Simulation summary

formula; symmetry; system; measured; functional; remark; result
Co2HfGa; #123; -; -; r2SCAN + SOC; -; "m_orb(Co) for M ∥ c 0.029 Bohr magnetons; orbital moment μ_L of Co for spins parallel to the a axis 0.029 Bohr magnetons; orbital moment μ_L of Hf for spins parallel to the a axis -0.009 Bohr magnetons"
alpha-tetrathiafulvalene (C6H4S4); P21/c; at 0.5 GPa; -; r2SCAN+rVV10; -; hole effective mass (harmonic mean over directions) 1.901 m0
BaHg3Sb; #107; -; -; r2SCAN+rVV10; -; "Ba 5d partial density of states at the Fermi level per eV per Ba atom 0.20; Hg 5d partial density of states at the Fermi level per eV per Hg atom 0.006; Sb 5s partial density of states at the Fermi level per eV per Sb atom 0.018; Sb 5p partial density of states at the Fermi level per eV per Sb atom 0.15"
Fr2TaBr6; #225; -; -; r2SCAN+rVV10; -; "EFG tensor eigenvalue V_zz for Br 18.1 ×10²¹ V/m²; Br quadrupolar asymmetry parameter η_Q 0.31; abs(C_Q) for Br 135 MHz; highest ν_NQR(Br) 68.7 MHz"
KLi2AcSb2; #164; -; -; r2SCAN+rVV10; -; "mean atoms-in-molecules (AIM) basin volume for K 23.2 Å^3; mean atoms-in-molecules (AIM) basin volume for Li 4.4 Å^3; mean atoms-in-molecules (AIM) basin volume for Ac 28.6 Å^3; mean atoms-in-molecules (AIM) basin volume for Sb 59.4 Å^3"
a-(Al2O3)0.754(HfO2)0.246; -; -; -; r2SCAN+rVV10; "a learned potential made the glass; this method failed its lab check; its conductivities tend to be low"; "Allen–Feldman thermal conductivity κ_AF at T = 100 K 0.451 W m-1 K-1; Allen–Feldman thermal conductivity κ_AF at T = 150 K 0.729 W m-1 K-1; Allen–Feldman thermal conductivity κ_AF at T = 200 K 0.950 W m-1 K-1; Allen–Feldman thermal conductivity κ_AF at T = 250 K 1.12 W m-1 K-1; Allen–Feldman thermal conductivity κ_AF at T = 400 K 1.40 W m-1 K-1; Allen–Feldman thermal conductivity κ_AF at T = 500 K 1.49 W m-1 K-1"
La2Zn; #139; -; -; r2SCAN meta-GGA; -; "La magnetic moment 0.21 Bohr magnetons; Zn magnetic moment -0.08 Bohr magnetons"
silica; #1; -; SiO2 (amorphous, fused silica): band gap = 9.0 eV (298 K); DD-RSH-CAM; -; "theoretical largest gap near E_F 11.43 eV; theoretical energy gap between occupied and unoccupied states 11.43 eV"
(10-10)-oriented Y3AuAl3Si2 surface; #189; 17.9 Å thick layer; -; mBEEF; -; theoretical energy band gap 0.00 eV
CsLiTeBr6; #149; -; -; r2SCAN meta-GGA; -; r²SCAN energy gap without spin-orbit interaction 2.87 eV
KCr3Se3; #176; -; -; HSE06 hybrid DFT; -; theoretical direct gap E_g^dir 1.65 eV
SrPt3Ge; #129; -; -; r2SCAN meta-GGA; -; "mass per unit volume 12.82 g/cc; E_compound − E_competing phases 42 meV atom⁻¹; energy of cohesion 5.33 eV per atom; D(E_F) 0.27 per eV per atom"
Be5TiN4; #160; -; -; r2SCAN meta-GGA; -; "elastic shear modulus 176 GPa; Young's modulus (Y) 420 GPa"
LiPd2S3; #166; -; -; r2SCAN+rVV10; -; "abs(C_Q) for S 5.89 MHz; highest ν_NQR(S) 3.06 MHz"
K2N3; Fdd2; -; -; r2SCAN+rVV10; -; "EFG tensor eigenvalue V_zz for K -1.38 ×10²¹ V/m²; K quadrupolar asymmetry parameter η_Q 0.66; abs(C_Q) for K 2.00 MHz; highest ν_NQR(K) 1.07 MHz"
AuCu4In3; #156; -; -; r2SCAN meta-GGA; -; "mass per unit volume 9.578 g/cc; mean NN distance 2.637 Å; lattice constant a 3.077 Å; length of lattice vector c 16.82 Å; ⟨d⟩ from the Au site to its 12 NNs 2.862 Å"
MoSnSb; #70; -; -; r2SCAN meta-GGA; -; "interband imaginary permittivity ε″ at 0.5 eV 55; interband imaginary permittivity ε″ at 0.75 eV 35; interband imaginary permittivity ε″ at 1 eV 24; interband imaginary permittivity ε″ at 1.25 eV 21; interband imaginary permittivity ε″ at 1.5 eV 16; interband imaginary permittivity ε″ at 2 eV 18"
Zr2Pd9In; #123; -; -; r2SCAN meta-GGA; -; "interband imaginary permittivity ε″ at 3 eV 15; interband imaginary permittivity ε″ at 5 eV 7.8"
Pt3Au; Pm-3m; -; -; LAK; -; formation energy per atom 0.06 eV per atom
Ag2Zn9Al; #123; -; -; r2SCAN meta-GGA; -; "Ag 4d partial density of states at the Fermi level per eV per Ag atom 0.051; Zn 3d partial density of states at the Fermi level per eV per Zn atom 0.008; Al 3p partial density of states at the Fermi level per eV per Al atom 0.28"
Y6N5; #12; -; -; r2SCAN meta-GGA; -; "pressure coefficient of the highest-frequency mode 4.2 cm-1/GPa; γ_i of the highest-frequency mode 1.14; minimum of −∂ln ω_i/∂ln V over modes with ω_i ≥ 50 cm-1 1.06; bulk modulus of elasticity 138 GPa"
KSb2(PO4)(SO4)2; #2; free carriers (electrons); -; HSE06 + SOC; -; "thermoelectric power at 900 K and a carrier density of 1e+18 cm⁻³ -724 μV K⁻¹; thermoelectric power at 900 K and a carrier density of 1e+19 cm⁻³ -526 μV K⁻¹; thermoelectric power at 900 K and a carrier density of 1e+20 cm⁻³ -328 μV K⁻¹; thermoelectric power at 900 K and a carrier density of 1e+21 cm⁻³ -134 μV K⁻¹"
Ag2HgSnTe2S2; #5; point defect Va_{S}, growth conditions giving the lowest defect formation energy; -; r2SCAN+rVV10 with HSE06 band edges; further charges may be stable; "formation energy E_f of the defect with charge +2 for a Fermi level at the top of the valence band 1.39 eV; formation energy E_f of the defect with charge +1 for a Fermi level at the top of the valence band 1.11 eV; formation energy E_f of the defect with charge 0 for a Fermi level at the top of the valence band 0.97 eV"
CuAlCl4; P-42c; at 300 K; -; r2SCAN meta-GGA; -; "lattice thermal conductivity 0.58 W m-1 K-1; isotope-pure lattice thermal conductivity (LTC) 0.58 W m-1 K-1; lattice thermal conductivity at a crystallite size of 100 nm 0.50 W m-1 K-1; lattice heat diffusivity 0.38 mm²/s; heat capacity at constant volume (C_v) 1.52 MJ/(m³ K); anharmonic phonon linewidth as a percentage of phonon frequency (weighted by heat capacity) 7.6"